Task: estimate the DD-RSH-CAM result for magnesium replacing indium (Mg_In) in CrVO4-type indium phosphate (remark: further charges may be stable).
Answer: trap level Et − Ev (0/-) 2.24 eV and trap depth Ec − Et (0/-) 4.38 eV

Task: estimate the r2SCAN and PBEsol+U result for Ba3Cr2S6 [R-3c].
Answer: frequency of the strongest IR mode 201 cm⁻¹, intensity of the strongest infrared line 1159 km/mol, sum of IR intensities 4287 km/mol and ωLO,max 329 cm⁻¹

Task: estimate the DFT (r2SCAN) result for rutile molybdenum dioxide [P42/mnm] (-0.75% (110) biaxial strain).
Answer: strain component in the direction normal to (110) 0.369 %

Q: What does DFT (r2SCAN) give for PrC6N9 [Cmcm]?
A: The 11 component of the elastic stiffness tensor in Voigt notation is 141 GPa, the 12 component of the elastic stiffness tensor in Voigt notation is 32.0 GPa, the 13 component of the elastic stiffness tensor in Voigt notation is 36.9 GPa, the 22 component of the elastic stiffness tensor in Voigt notation is 39.9 GPa, the 23 component of the elastic stiffness tensor in Voigt notation is 9.3 GPa and the 33 component of the elastic stiffness tensor in Voigt notation is 36.0 GPa.

Task: estimate the SevenNet-l3i5 (machine-learned potential) result for NaMg4SbBi2 [P4/mmm] (remark: doubtful: the cell is unstable against strain in DFT).
Answer: elastic stiffness coefficient c11 29.50 GPa, elastic stiffness coefficient c12 13.08 GPa, elastic stiffness coefficient c13 14.44 GPa, elastic stiffness coefficient c33 31.03 GPa and elastic stiffness coefficient c44 -34.66 GPa

Task: estimate the DFT (r2SCAN) result for Fe8N [I4/mmm].
Answer: volume 11 Å³ per atom

Q: What does DFT (r2SCAN) give for NbPtAl [F-43m]?
A: The volume is 18 Å³ per atom.

Q: What does r2SCAN+rVV10 with HSE06 band edges give for a selenium-on-indium antisite defect (Se_In) in indium(III) selenide [Cc] (Wyckoff position 4a (0.03, 0.26, 0.5)) (remark: further charges may be stable)?
A: The N_unpaired (q = +3) is 0.00, the N_unpaired (q = +1) is 0.00, the N_unpaired (q = 0) is 1 and the N_unpaired (q = -1) is 0.00.